{"compound": "intermetallic Ca2PdAu3Cd2", "space_group": "P3m1, trigonal", "method": "MACE-MPA-0 (machine-learned potential)", "lowest optical phonon frequency at Γ (imaginary shown as negative) [cm-1]": 39.03}
{"compound": "hafnium titanium bismuth phosphide HfTi3Bi2P2", "space_group": "P3m1, trigonal", "method": "RPA@r2SCAN", "enthalpy of formation [eV per atom]": -0.83}
{"compound": "cesium potassium beryllium arsenide Cs2K2BeAs2", "space_group": "R-3m, rhombohedral", "method": "r²SCAN", "lowest optical phonon frequency at Γ (imaginary shown as negative) [cm-1]": 29.91, "orientation-averaged phonon thermal conductivity at 300 K [W m-1 K-1]": 0.589, "lattice thermal conductivity perpendicular to the c axis at 300 K [W m-1 K-1]": 0.652, "κ_ph ∥ c at 300 K [W m-1 K-1]": 0.465, "average lattice thermal conductivity of the isotopically pure crystal at 300 K [W m-1 K-1]": 0.590}
{"compound": "Bi2WO6 (bismuth tungsten oxide)", "space_group": "P42/mnm, tetragonal", "system": "holes", "method": "HSE06 with spin–orbit coupling", "600 K Seebeck coefficient when doped to 1e+18 carriers per cubic centimeter [uV/K]": 570, "600 K Seebeck coefficient when doped to 1e+19 carriers per cubic centimeter [uV/K]": 374, "600 K Seebeck coefficient when doped to 1e+20 carriers per cubic centimeter [uV/K]": 199, "600 K Seebeck coefficient when doped to 1e+21 carriers per cubic centimeter [uV/K]": 109}